Computed values

crystal	symmetry	system	functional	remark	result
monoclinic GeSi<sub>2</sub>As<sub>3</sub>	C2/m	positive charge carriers (holes)	r²SCAN + spin-orbit coupling	The undoped crystal's own electrons and holes change the coefficient by 10 μV/K or more up to 10¹⁸ per cm³ at 900 K, and the second set's often at heavier doping and lower temperature too. Those values hang on the gap, and on giving electrons and holes the same relaxation time. r2SCAN usually makes a gap too narrow. HSE06 gives these bands a gap of 1.24 eV	peak thermoelectric power factor per relaxation time at 300 K 9.9 ×10¹⁰ W/(m K² s); peak thermoelectric power factor per relaxation time at 600 K 17 ×10¹⁰ W/(m K² s); peak thermoelectric power factor per relaxation time at 900 K 24 ×10¹⁰ W/(m K² s)
tetragonal WGe<sub>2</sub>	I4/mmm	mobile electrons	HSE06 + spin-orbit coupling	-	peak thermoelectric power factor per relaxation time at 300 K 7.3 ×10¹⁰ W/(m K² s); peak thermoelectric power factor per relaxation time at 600 K 21 ×10¹⁰ W/(m K² s); peak thermoelectric power factor per relaxation time at 900 K 34 ×10¹⁰ W/(m K² s)
orthorhombic BaSrZnAs<sub>2</sub>	Cmc2<sub>1</sub>	positive charge carriers (holes)	r²SCAN + spin-orbit coupling	The undoped crystal's own electrons and holes change the coefficient by 10 μV/K or more up to 10¹⁸ per cm³ at 900 K, and the second set's often at heavier doping and lower temperature too. Those values hang on the gap, and on giving electrons and holes the same relaxation time. r2SCAN usually makes a gap too narrow. HSE06 gives these bands a gap of 1.08 eV	max. power factor/τ (Seebeck magnitude ≥ 100 μV/K, T = 300 K) 4.3 ×10¹⁰ W/(m K² s)
cubic LiGaRh<sub>4</sub>O<sub>8</sub>	F-43m	mobile electrons	r²SCAN + spin-orbit coupling	The undoped crystal's own electrons and holes change the coefficient by 10 μV/K or more up to 10¹⁸ per cm³ at 900 K, and the second set's often at heavier doping and lower temperature too. Those values hang on the gap, and on giving electrons and holes the same relaxation time. r2SCAN usually makes a gap too narrow. HSE06 gives these bands a gap of 2.67 eV	peak thermoelectric power factor per relaxation time at 300 K 9.2 ×10¹⁰ W/(m K² s); peak thermoelectric power factor per relaxation time at 600 K 24 ×10¹⁰ W/(m K² s); peak thermoelectric power factor per relaxation time at 900 K 42 ×10¹⁰ W/(m K² s)
monoclinic In<sub>2</sub>GeS<sub>4</sub>	C2/m	positive charge carriers (holes)	r²SCAN + spin-orbit coupling	The undoped crystal's own electrons and holes change the coefficient by 10 μV/K or more up to 10¹⁹ per cm³ at 900 K, and the second set's often at heavier doping and lower temperature too. Those values hang on the gap, and on giving electrons and holes the same relaxation time. r2SCAN usually makes a gap too narrow. HSE06 gives these bands a gap of 1.15 eV	peak thermoelectric power factor per relaxation time at 300 K 17 ×10¹⁰ W/(m K² s); peak thermoelectric power factor per relaxation time at 600 K 41 ×10¹⁰ W/(m K² s); peak thermoelectric power factor per relaxation time at 900 K 64 ×10¹⁰ W/(m K² s)
monoclinic PtSnSe<sub>4</sub>	C2/m	positive charge carriers (holes)	HSE06 + spin-orbit coupling	-	max. power factor/τ (Seebeck magnitude ≥ 100 μV/K, T = 600 K) 9.9 ×10¹⁰ W/(m K² s)
InNbO4	C2/m	electrons	r²SCAN + spin-orbit coupling	-	peak thermoelectric power factor per relaxation time at 300 K 21 ×10¹⁰ W/(m K² s); peak thermoelectric power factor per relaxation time at 600 K 35 ×10¹⁰ W/(m K² s); peak thermoelectric power factor per relaxation time at 900 K 38 ×10¹⁰ W/(m K² s)
MgGaRhO4	Imma	holes	HSE06 + spin-orbit coupling	-	peak thermoelectric power factor per relaxation time at 300 K 5.5 ×10¹⁰ W/(m K² s); peak thermoelectric power factor per relaxation time at 600 K 15 ×10¹⁰ W/(m K² s); peak thermoelectric power factor per relaxation time at 900 K 25 ×10¹⁰ W/(m K² s)
monoclinic InSiTe<sub>3</sub>	C2/m	mobile electrons	HSE06 + spin-orbit coupling	-	peak thermoelectric power factor per relaxation time at 300 K 8.8 ×10¹⁰ W/(m K² s); peak thermoelectric power factor per relaxation time at 600 K 25 ×10¹⁰ W/(m K² s); peak thermoelectric power factor per relaxation time at 900 K 40 ×10¹⁰ W/(m K² s)
Ag3(SeO4)F	P-43m	electrons	HSE06 + spin-orbit coupling	-	peak thermoelectric power factor per relaxation time at 300 K 2.5 ×10¹⁰ W/(m K² s); peak thermoelectric power factor per relaxation time at 600 K 7.0 ×10¹⁰ W/(m K² s); peak thermoelectric power factor per relaxation time at 900 K 13 ×10¹⁰ W/(m K² s)
Sr2AlO3F	P4/nmm	electrons	HSE06 + spin-orbit coupling	-	peak thermoelectric power factor per relaxation time at 300 K 2.9 ×10¹⁰ W/(m K² s); peak thermoelectric power factor per relaxation time at 600 K 7.5 ×10¹⁰ W/(m K² s); peak thermoelectric power factor per relaxation time at 900 K 15 ×10¹⁰ W/(m K² s)
monoclinic AgGeSbO<sub>5</sub>	C2/c	positive charge carriers (holes)	r²SCAN + spin-orbit coupling	The undoped crystal's own electrons and holes change the coefficient by 10 μV/K or more up to 10¹⁸ per cm³ at 600 K and up to 10²⁰ at 900 K, and the second set's often at heavier doping and lower temperature too. Those values, of which some even have their sign reversed, hang on the gap, and on giving electrons and holes the same relaxation time. r2SCAN usually makes a gap too narrow. HSE06 gives these bands a gap of 2.05 eV; The holes are so heavy that they may hop rather than move in bands, which the calculation assumes	peak thermoelectric power factor per relaxation time at 300 K 10 ×10¹⁰ W/(m K² s); peak thermoelectric power factor per relaxation time at 600 K 13 ×10¹⁰ W/(m K² s); peak thermoelectric power factor per relaxation time at 900 K 13 ×10¹⁰ W/(m K² s)
chalcopyrite ZnGeAs2	I-42d	electrons	r²SCAN + spin-orbit coupling	The undoped crystal's own electrons and holes change the coefficient by 10 μV/K or more up to 10¹⁸ per cm³ at 900 K, and the second set's often at heavier doping and lower temperature too. Those values hang on the gap, and on giving electrons and holes the same relaxation time. r2SCAN usually makes a gap too narrow. HSE06 gives these bands a gap of 0.96 eV	max. power factor/τ (Seebeck magnitude ≥ 100 μV/K, T = 300 K) 8.0 ×10¹⁰ W/(m K² s); max. power factor/τ (Seebeck magnitude ≥ 100 μV/K, T = 600 K) 39 ×10¹⁰ W/(m K² s)
cubic CRh$_{3}$Tm	Pm-3m, cubic	holes	r²SCAN + spin-orbit coupling	The undoped crystal's own electrons and holes change the coefficient by 10 μV/K or more up to 10²⁰ per cm³ at 300 K, up to 10²¹ at 600 K and up to 10²¹ at 900 K, and the second set's often at heavier doping and lower temperature too. Those values, of which some even have their sign reversed, hang on the overlap, and on giving electrons and holes the same relaxation time. r2SCAN can close a real gap. In the DFT code and without spin-orbit coupling, HSE06 gives these bands no gap	peak thermoelectric power factor per relaxation time at 300 K 10 ×10¹⁰ W/(m K² s); peak thermoelectric power factor per relaxation time at 600 K 16 ×10¹⁰ W/(m K² s); peak thermoelectric power factor per relaxation time at 900 K 19 ×10¹⁰ W/(m K² s)
rhombohedral SiAsTe<sub>3</sub>	R-3	mobile electrons	HSE06 + spin-orbit coupling	-	peak thermoelectric power factor per relaxation time at 300 K 12 ×10¹⁰ W/(m K² s); peak thermoelectric power factor per relaxation time at 600 K 32 ×10¹⁰ W/(m K² s); peak thermoelectric power factor per relaxation time at 900 K 47 ×10¹⁰ W/(m K² s)
α-SbO<sub>2</sub>	-	mobile electrons	HSE06 + spin-orbit coupling	-	peak thermoelectric power factor per relaxation time at 300 K 7.1 ×10¹⁰ W/(m K² s); peak thermoelectric power factor per relaxation time at 600 K 16 ×10¹⁰ W/(m K² s); peak thermoelectric power factor per relaxation time at 900 K 25 ×10¹⁰ W/(m K² s)
monoclinic Zn<sub>2</sub>VO<sub>3</sub>(PO<sub>4</sub>)	Cm	positive charge carriers (holes)	HSE06 + spin-orbit coupling	-	peak thermoelectric power factor per relaxation time at 300 K 6.7 ×10¹⁰ W/(m K² s); peak thermoelectric power factor per relaxation time at 600 K 16 ×10¹⁰ W/(m K² s); peak thermoelectric power factor per relaxation time at 900 K 24 ×10¹⁰ W/(m K² s)
orthorhombic LaInTe<sub>2</sub>	Amm2	positive charge carriers (holes)	r²SCAN + spin-orbit coupling	The undoped crystal's own electrons and holes change the coefficient by 10 μV/K or more up to 10¹⁹ per cm³ at 600 K and up to 10²⁰ at 900 K, and the second set's often at heavier doping and lower temperature too. Those values, of which some even have their sign reversed, hang on the gap, and on giving electrons and holes the same relaxation time. r2SCAN usually makes a gap too narrow. HSE06 gives these bands a gap of 0.41 eV	max. power factor/τ (Seebeck magnitude ≥ 100 μV/K, T = 300 K) 6.8 ×10¹⁰ W/(m K² s); max. power factor/τ (Seebeck magnitude ≥ 100 μV/K, T = 600 K) 17 ×10¹⁰ W/(m K² s); max. power factor/τ (Seebeck magnitude ≥ 100 μV/K, T = 900 K) 40 ×10¹⁰ W/(m K² s)
tetragonal Si<sub>3</sub>C	P-4m2	positive charge carriers (holes)	r²SCAN + spin-orbit coupling	The undoped crystal's own electrons and holes change the coefficient by 10 μV/K or more up to 10²⁰ per cm³ at 300 K, up to 10²¹ at 600 K and up to 10²¹ at 900 K, and the second set's often at heavier doping and lower temperature too. Those values hang on the overlap, and on giving electrons and holes the same relaxation time. r2SCAN can close a real gap. HSE06 gives these bands no gap	peak thermoelectric power factor per relaxation time at 300 K 25 ×10¹⁰ W/(m K² s); peak thermoelectric power factor per relaxation time at 600 K 70 ×10¹⁰ W/(m K² s); peak thermoelectric power factor per relaxation time at 900 K 100 ×10¹⁰ W/(m K² s)
tetragonal Ga<sub>2</sub>GeS	I-42d	mobile electrons	HSE06 + spin-orbit coupling	-	peak thermoelectric power factor per relaxation time at 300 K 11 ×10¹⁰ W/(m K² s); peak thermoelectric power factor per relaxation time at 600 K 39 ×10¹⁰ W/(m K² s); peak thermoelectric power factor per relaxation time at 900 K 77 ×10¹⁰ W/(m K² s)
cubic Sr<sub>2</sub>AlSbO<sub>6</sub>	Fm-3m	positive charge carriers (holes)	HSE06 + spin-orbit coupling	-	peak thermoelectric power factor per relaxation time at 300 K 30 ×10¹⁰ W/(m K² s); peak thermoelectric power factor per relaxation time at 600 K 64 ×10¹⁰ W/(m K² s); peak thermoelectric power factor per relaxation time at 900 K 84 ×10¹⁰ W/(m K² s)
Rb2PtTe2	Immm	holes	HSE06 + spin-orbit coupling	-	max. power factor/τ (Seebeck magnitude ≥ 100 μV/K, T = 300 K) 11 ×10¹⁰ W/(m K² s)
tetragonal Ag<sub>2</sub>BeSnSe<sub>4</sub>	I-42m	positive charge carriers (holes)	r²SCAN + spin-orbit coupling	The undoped crystal's own electrons and holes change the coefficient by 10 μV/K or more up to 10¹⁸ per cm³ at 300 K, up to 10¹⁹ at 600 K and up to 10²⁰ at 900 K, and the second set's often at heavier doping and lower temperature too. Those values, of which some even have their sign reversed, hang on the gap, and on giving electrons and holes the same relaxation time. r2SCAN usually makes a gap too narrow. HSE06 gives these bands a gap of 0.64 eV	max. power factor/τ (Seebeck magnitude ≥ 100 μV/K, T = 300 K) 16 ×10¹⁰ W/(m K² s)